Simulation summary

[r2SCAN] orthorhombic HfRhAl (Pnma): states at Fermi level with spin-orbit coupling = 0.47 per eV per atom, cohesive energy with spin-orbit coupling = 5.87 eV/atom
[r2SCAN] cubic Y2IrAu (Fm-3m): states at Fermi level with spin-orbit coupling = 0.46 per eV per atom
[r2SCAN] Cu3SbS4 (Pmn21): states at Fermi level with spin-orbit coupling = 0.03 per eV per atom
[r2SCAN] YMg2Pt (Cmcm): states at Fermi level with spin-orbit coupling = 0.51 per eV per atom, cohesive energy with spin-orbit coupling = 3.90 eV/atom
[r2SCAN] monoclinic TaZn2Al5 (C2/m): states at Fermi level with spin-orbit coupling = 0.37 per eV per atom, cohesive energy with spin-orbit coupling = 3.64 eV/atom
[r2SCAN+rVV10] SrLa2Bi9 (P4/mmm): states at Fermi level with spin-orbit coupling = 0.71 per eV per atom
[r2SCAN] tetragonal Zr4InBi2 (I-42d): states at Fermi level with spin-orbit coupling = 0.83 per eV per atom
[r2SCAN] orthorhombic Ti2Rh5Ir (Amm2): states at Fermi level with spin-orbit coupling = 0.74 per eV per atom, cohesive energy with spin-orbit coupling = 5.91 eV/atom
[r2SCAN] hexagonal La5Sn3O (P63/mcm): states at Fermi level with spin-orbit coupling = 0.47 per eV per atom
[r2SCAN] LaIr2Al2 (I4/mmm): states at Fermi level with spin-orbit coupling = 0.54 per eV per atom, cohesive energy with spin-orbit coupling = 5.67 eV/atom
[r2SCAN] tetragonal Hf2Ni9Sn (P4/mmm): states at Fermi level with spin-orbit coupling = 0.15 per eV per atom
[r2SCAN] trigonal HfNiAuAl (P-3m1): states at Fermi level with spin-orbit coupling = 0.44 per eV per atom